NaCaBi [#189]
functional: r2SCAN+rVV10
unit-cell volume (Z = 3): 269.7 Å³
volume per atom: 29.97 Å³

Ca2RuIrGaSi [#25]
functional: r²SCAN
unit-cell volume (Z = 1): 123.7 Å³
volume per atom: 20.62 Å³

KRu2S6 [Fd-3m]
functional: MACE-MPA-0 (machine-learned potential)
unit-cell volume (72 atoms): 1602 Å³
volume per atom: 22.25 Å³

HfSnSe4 [#10]
functional: r2SCAN+D3(BJ)
unit-cell volume: 155.4 Å³
number of formula units Z: 1

NaBaOsReO6 [#216]
functional: HSE06
unit-cell volume: 487.6 Å³
number of atoms in the cell: 40

Pb3O4 [#55]
functional: r2SCAN+rVV10
unit-cell volume (Z = 2): 230.6 Å³

Ca2Mg4SbBi3 [#156]
functional: r²SCAN
unit-cell volume (10 atoms): 296.7 Å³
volume per atom: 29.67 Å³

LaMg5Ni2 [#71]
functional: r²SCAN
unit-cell volume (16 atoms): 330.9 Å³

SnOF2 [#29]
functional: r2SCAN+rVV10
unit-cell volume (Z = 4): 200.0 Å³
volume per atom: 12.50 Å³

MgIn2Se2S2 [R-3m]
functional: r²SCAN
unit-cell volume (hexagonal axes): 551.7 Å³
number of formula units Z: 3
volume per atom: 26.27 Å³

VMoIrAu [#47]
functional: LDA
unit-cell volume: 57.29 Å³
number of formula units Z: 1

Ti6NiCu [I4/mmm]
functional: r²SCAN
unit-cell volume (Z = 2): 247.0 Å³

BiTaAs2Cl2 [#187]
functional: PBE+D3(BJ)
unit-cell volume: 128.5 Å³
number of formula units Z: 1

rock-salt SrS [Fm-3m]
functional: PBEsol
unit-cell volume (8 atoms): 213.4 Å³

Ga3B2As5 [#44]
functional: PET-OMAD-S (machine-learned potential)
unit-cell volume: 372.0 Å³
number of formula units Z: 2

SrMn4O8 [#166]
functional: PBEsol
unit-cell volume (hexagonal axes, Z = 3): 485.6 Å³
volume per atom: 12.45 Å³

CsFeS2 [Immm]
functional: r²SCAN
unit-cell volume (16 atoms): 474.1 Å³
volume per atom: 29.63 Å³

RbCdSbCl6 [#149]
functional: r2SCAN+SOC
unit-cell volume (9 atoms): 298.0 Å³
volume per atom: 33.11 Å³

GeClBr [C2/m]
functional: r2SCAN+rVV10
unit-cell volume (Z = 4): 345.9 Å³

SrNi2C2 [#6]
functional: r²SCAN
unit-cell volume: 78.00 Å³
number of formula units Z: 1

TlMoO2F3 [#74]
functional: r2SCAN+rVV10
unit-cell volume: 447.4 Å³
number of atoms in the cell: 28

CoTi2Te4 [#12]
functional: MACE-MPA-0 (machine-learned potential)
unit-cell volume (14 atoms): 313.6 Å³

TlCrBr3 [#221]
functional: r2SCAN+U+rVV10
unit-cell volume: 140.7 Å³
number of formula units Z: 1
volume per atom: 28.13 Å³

CsSr4YAs4 [#14]
functional: r²SCAN
unit-cell volume: 1331 Å³
number of formula units Z: 4

BeAl2S4 [#82]
functional: r²SCAN
unit-cell volume: 268.0 Å³
number of atoms in the cell: 14
volume per atom: 19.14 Å³

ScSbSeTe2 [#12]
functional: HSE06+D3(BJ)
unit-cell volume: 557.5 Å³
number of atoms in the cell: 20

NiMnV2O7 [C2]
functional: r2SCAN+U
unit-cell volume (22 atoms): 268.6 Å³
volume per atom: 12.21 Å³

Ga4NAs2Sb [#25]
functional: PET-OMat-S (machine-learned potential)
unit-cell volume: 171.5 Å³
number of atoms in the cell: 8

Co2PtNiSi4 [#38]
functional: PET-OMat-S (machine-learned potential)
unit-cell volume: 196.2 Å³
number of formula units Z: 2

Pb2Sb2Si2O9 [#14]
functional: r²SCAN
unit-cell volume: 1066 Å³
number of formula units Z: 4
volume per atom: 17.77 Å³

calcite-type AlBO3
functional: r²SCAN
unit-cell volume (hexagonal axes): 237.3 Å³
number of atoms in the cell: 30
volume per atom: 7.910 Å³

C6H6N2O4S [#9]
functional: HSE06+D3
unit-cell volume: 770.3 Å³
number of formula units Z: 4
volume per atom: 10.14 Å³